First-principles data

r2SCAN+rVV10 gives Bi$_{4}$SrS$_{7}$(001) (Cm, #8) a specific surface energy of 0.29 J m-2.

r2SCAN+rVV10 predicts that PdBa$_{2}$H$_{4}$(111) (P2$_{1}$/c, #14) has a specific surface energy of 0.64 J m-2.

r²SCAN predicts that the (100) surface of Sr2Al (C2/m) has a specific surface energy of 0.31 J m-2.

r²SCAN gives the (13-3) surface of Ga2AlP3 (Cc) a specific surface energy of 0.96 J m-2.

CHGNet 0.3.0 (machine-learned potential) predicts that the (100) surface of BaCrO4 (Pnma) (4.5 Å film) has a specific surface energy of 0.23 J m-2.

r²SCAN gives Ga$_{10}$ZnLa$_{2}$(100) (I4/mmm, #139) (terminated by Ga10ZnLa2 over Ga10ZnLa2) a specific surface energy of 0.65 J m-2.

PBEsol gives CaCsSbBr$_{6}$(11$\bar{2}$0) (P312, #149) (11.0 Å film) a specific surface energy of 0.18 J m-2.

r2SCAN+rVV10 gives famatinite In$_{0.25}$Ga$_{0.75}$As(110) a specific surface energy of 0.80 J m-2.

r²SCAN predicts that PbSr$_{3}$O$_{4}$(310) (I$\bar{4}$3m, #217) has a specific surface energy of 0.66 J m-2.

r2SCAN+D4 predicts that ZnSi$_{2}$(10$\bar{1}$5) (P6$_{3}$/mmc, #194) has a specific surface energy of 0.73 J m-2.

r2SCAN+D4 gives C$_{2}$Te$_{2}$F$_{6}$(102) (P2$_{1}$/c, #14) a specific surface energy of 0.09 J m-2.

r²SCAN predicts that the (10-2) surface of Y2Au5F21 (P2/c) (ending in F over F and F) has a specific surface energy of 0.21 J m-2.

r²SCAN predicts that IrTi$_{8}$Al$_{15}$O$_{40}$(1$\bar{2}$0) (P1, #1) has a specific surface energy of 1.25 J m-2.

r2SCAN+U predicts that triclinic ZnNi3B4O10(10-2) surface (P1) has a specific surface energy of 0.58 J m-2.

HISS predicts that AlCoRuHf(110) (F$\bar{4}$3m, #216) (8.6 Å film) (remark: doubtful: it includes the strain energy of another functional's geometry) has a specific surface energy of 2.90 J m-2.

LDA predicts that Sc$_{3}$Se$_{2}$S$_{2}$(001) (C2/m, #12) (6.4 Å film) (remark: doubtful: it includes the strain energy of another functional's geometry) has a specific surface energy of 0.59 J m-2.

r²SCAN predicts that Pd$_{2}$Ac$_{5}$O$_{12}$(310) (C2/m, #12) has a specific surface energy of 0.94 J m-2.

r2SCAN+rVV10 predicts that the (010) surface of Ca3ZnAl (Cmcm) has a specific surface energy of 0.58 J m-2.

PBEsol predicts that MgSbSe$_{2}$Br(010) (C2/m, #12) (7.9 Å film) has a specific surface energy of 0.37 J m-2.

PBEsol predicts that Zn$_{4}$Ni$_{5}$Cr(110) (P4/mmm, #123) (7.3 Å film) has a specific surface energy of 2.12 J m-2.

r2SCAN+rVV10 predicts that the (20-21) surface of Pd2SbPo (P-6m2) has a specific surface energy of 0.79 J m-2.

r²SCAN gives GaAg$_{2}$BO$_{4}$(121) (I$\bar{4}$, #82) a specific surface energy of 0.90 J m-2.

r²SCAN predicts that Y$_{6}$Ca$_{2}$SbSe$_{7}$(10$\bar{1}$3) (P6$_{3}$/mmc, #194) has a specific surface energy of 0.98 J m-2.

r2SCAN+rVV10 gives the (11-1) surface of C22H24CuN4O4 (P-1) (ending in O (out of CONH) over half a plane of C2O2H4, 2 C, CH3, CNH (out of CONH) and CH) a specific surface energy of 0.35 J m-2.